DFT results

GaSF in Amm2
functional: SevenNet-0+D3(BJ) (machine-learned potential)
unit cell volume: 126.4 Å³
number of atoms in the cell: 6

Mg$_7$HgSe$_6$Te$_2$ in Amm2
functional: PBEsol
conventional cell volume: 900.1 Å³
number of formula units Z: 2
volume per atom: 28.13 Å³

PdFe in Pm-3m
functional: r2SCAN
remark: not the ground state
unit-cell volume: 28.08 Å³
number of formula units Z: 1
volume per atom: 14.04 Å³

orthorhombic LiCuV2O4 in Imma
functional: PBE+U
conventional cell volume: 314.2 Å³
number of formula units Z: 4

SrPdIn in P-62m
functional: MS0
unit cell volume: 223.0 Å³
number of formula units Z: 3
volume per atom: 24.78 Å³

Y6ScGaN8 in R-3m
functional: PBEsol
cell volume (hexagonal axes): 637.5 Å³
number of atoms in the cell: 48
volume per atom: 13.28 Å³

Sr2BiI in P4/mmm
functional: TM
unit cell volume: 153.7 Å³
number of atoms in the cell: 4

NbAsTe in C2/m
functional: PBEsol
cell volume (Z = 4): 247.0 Å³

Tl2BiP2S7 in C2/c
functional: B3LYP
remark: it relaxed far from the starting structure
unit cell volume: 2957 Å³
number of atoms in the cell: 96

Ru$_3$Rh$_2$Ag in P3m1
functional: MACE-MPA-0 (machine-learned potential)
cell volume: 87.21 Å³
number of formula units Z: 1

LaTi$_2$PdRh in I4mm
functional: MS-B86bl
volume of the unit cell (Z = 2): 203.3 Å³

Sr2Ta2O7 in Cmcm
functional: HSE06
cell volume V: 616.4 Å³
number of atoms in the cell: 44
volume per atom: 14.01 Å³

La$_3$CuAl$_3$Si$_2$ in P-62m
functional: HSE06
unit cell volume: 198.5 Å³
number of formula units Z: 1

RhGa$_2$Al$_6$ in P-62m
functional: r2SCAN
conventional cell volume: 146.0 Å³
number of atoms in the cell: 9

Na$_5$SiP$_3$ in P2$_1$/c
functional: HSE06
cell volume V (Z = 4): 753.5 Å³

Ag2Au2Al in C2/m
functional: r2SCAN
cell volume V: 168.9 Å³
number of formula units Z: 2
volume per atom: 16.89 Å³

KBiGe$_2$P$_4$ in I-4
functional: PET-OMat-S (machine-learned potential)
volume of the conventional unit cell: 401.2 Å³
number of formula units Z: 2

MoO2Br2 in Cc
functional: rVV10
cell volume V: 453.6 Å³
number of atoms in the cell: 20

SnSi6Ge7 in R3
functional: GFN1-xTB (tight binding)
cell volume V (hexagonal axes): 992.9 Å³
number of formula units Z: 3
volume per atom: 23.64 Å³

LaGa6 in Pm-3m
functional: MACE-MPA-0 (machine-learned potential)
volume of the conventional unit cell: 206.8 Å³
number of formula units Z: 1
volume per atom: 29.54 Å³

CV2 in P-3m1
functional: r2SCAN
unit cell volume: 32.27 Å³
number of atoms in the cell: 3

Mg$_{14}$WGa in Amm2
functional: PBEsol
conventional cell volume: 659.1 Å³
number of formula units Z: 2

antiperovskite Ba$_3$SnO in Pm-3m
functional: MACE-MPA-0 (machine-learned potential)
conventional cell volume (5 atoms): 165.8 Å³
volume per atom: 33.16 Å³

ordered Si$_{0.5}$Sn$_{0.5}$ in Imm2
functional: PET-OMat-S (machine-learned potential)
unit cell volume: 557.2 Å³
number of atoms in the cell: 20